Simulation summary

[PET-OMAD-S (machine-learned potential)] CaZnSbF (P4/nmm): elastic stiffness c44 = 21.09 GPa, VRH Poisson's ratio = 0.308, longitudinal sound velocity vl (polycrystalline) = 3.917 km/s, transverse acoustic velocity vT in polycrystalline form = 2.065 km/s, Debye temperature from elastic constants = 255.9 K
[PET-OMat-S (machine-learned potential)] Pb₂SnS₂Se (I4/mmm, no. 139): elastic stiffness c44 = 11.83 GPa, VRH Poisson's ratio = 0.294, longitudinal sound velocity vl (polycrystalline) = 3.409 km/s, transverse acoustic velocity vT in polycrystalline form = 1.840 km/s, Debye temperature from elastic constants = 203.0 K
[GFN1-xTB (tight binding)] ordered AlP₀.₅As₀.₅ (R-3m, no. 166): elastic stiffness c44 = 54.28 GPa, VRH Poisson's ratio = 0.309, longitudinal sound velocity vl (polycrystalline) = 5.935 km/s, transverse acoustic velocity vT in polycrystalline form = 3.118 km/s, Debye temperature from elastic constants = 405.3 K
[PBEsol] MgGeN₂ (R3m, no. 160), biaxial ε∥ = -1.5%, (0001) plane: elastic stiffness c44 = 48.11 GPa, strain energy = 6.046 meV per atom, ⟨σ∥⟩ (tension positive) = -5.291 GPa, VRH Poisson's ratio = 0.299, longitudinal sound velocity vl (polycrystalline) = 7.466 km/s, transverse acoustic velocity vT in polycrystalline form = 3.995 km/s
[MACE-MPA-0 (machine-learned potential)] HfRuN (P3m1): elastic stiffness c44 = 39.57 GPa, VRH Poisson's ratio = 0.350, longitudinal sound velocity vl (polycrystalline) = 4.106 km/s, transverse acoustic velocity vT in polycrystalline form = 1.974 km/s, Debye temperature from elastic constants = 279.1 K
[PET-OMAD-S (machine-learned potential)] CuAlTe₂ (I-42d, no. 122): elastic stiffness c44 = 29.89 GPa, VRH Poisson's ratio = 0.333, longitudinal sound velocity vl (polycrystalline) = 3.987 km/s, transverse acoustic velocity vT in polycrystalline form = 1.997 km/s, Debye temperature from elastic constants = 222.4 K [experiment: Debye temperature = 303 K (chalcopyrite)]
[PET-OMAD-S (machine-learned potential)] CdHgTe2 (P3m1): elastic stiffness c44 = 9.98 GPa, VRH Poisson's ratio = 0.365, longitudinal sound velocity vl (polycrystalline) = 2.837 km/s, transverse acoustic velocity vT in polycrystalline form = 1.306 km/s, Debye temperature from elastic constants = 134.7 K
[PET-OMat-S (machine-learned potential)] MgS3 (P-421m) (remark: doubtful: it relaxed to a cell whose proportions differ from the given one's by over 8%): elastic stiffness c44 = 0.91 GPa, VRH Poisson's ratio = 0.246